DFT results

1. Ca2In9Ga (space group P4/mmm): r²SCAN EFG Vzz (Ga) 0.81 ×10²¹ V/m², EFG asymmetry parameter η at the Ga site 0.00, Ga NQCC (absolute value) 3.36 MHz, highest-frequency Ga NQR line 1.68 MHz
2. BiCs3Se9U2 (space group P-3m1): r2SCAN+rVV10 EFG Vzz (Bi) 0.97 ×10²¹ V/m², EFG asymmetry parameter η at the Bi site 0.00, Bi NQCC (absolute value) 9.93 MHz, highest-frequency Bi NQR line 1.66 MHz
3. Au4BaCaMg2 (space group R-3m): r²SCAN EFG Vzz (Ba) -10.0 ×10²¹ V/m², EFG asymmetry parameter η at the Ba site 0.00, Ba NQCC (absolute value) 57.1 MHz, highest-frequency Ba NQR line 28.5 MHz, EFG Vzz (Ca) -1.57 ×10²¹ V/m², EFG asymmetry parameter η at the Ca site 0.00
4. Ba3InAlSi2 (space group Imm2): r²SCAN EFG Vzz (In) -6.10 ×10²¹ V/m², EFG asymmetry parameter η at the In site 0.85, In NQCC (absolute value) 114 MHz, highest-frequency In NQR line 17.8 MHz, EFG Vzz (Al) 0.67 ×10²¹ V/m², EFG asymmetry parameter η at the Al site 0.10
5. Mg3CdBr8 (space group R-3m): r2SCAN+rVV10 EFG Vzz (Mg) 0.147 ×10²¹ V/m², EFG asymmetry parameter η at the Mg site 0.82, Mg NQCC (absolute value) 0.709 MHz, highest-frequency Mg NQR line 0.193 MHz, EFG Vzz (Cd) 1.09 ×10²¹ V/m², EFG asymmetry parameter η at the Cd site 0.00
6. double perovskite Cl6Cs2HoNa: r2SCAN+rVV10 EFG Vzz (Cs) 0.00 ×10²¹ V/m², EFG Vzz (Na) 0.00 ×10²¹ V/m², EFG Vzz (Ho) 0.00 ×10²¹ V/m², EFG Vzz (Cl) 3.24 ×10²¹ V/m², EFG asymmetry parameter η at the Cl site 0.00, Cl NQCC (absolute value) 6.39 MHz
7. CsFeBr4 (space group Pnma): r2SCAN+U+rVV10 EFG Vzz (Cs) -3.30 ×10²¹ V/m², EFG asymmetry parameter η at the Cs site 0.11, Cs NQCC (absolute value) 0.274 MHz, highest-frequency Cs NQR line 0.059 MHz, EFG Vzz (Fe) -1.05 ×10²¹ V/m², EFG asymmetry parameter η at the Fe site 0.40
8. Ag2Pd (space group I4/mmm): r²SCAN EFG Vzz (Pd) 1.09 ×10²¹ V/m², EFG asymmetry parameter η at the Pd site 0.00, Pd NQCC (absolute value) 17.4 MHz, highest-frequency Pd NQR line 5.21 MHz, EFG Vzz (Ag) -0.64 ×10²¹ V/m², EFG asymmetry parameter η at the Ag site 0.00